Computed values

According to DFT (r2SCAN), Ge2NbO6 (Pc) has an atomic volume of 10.1 Å3/atom.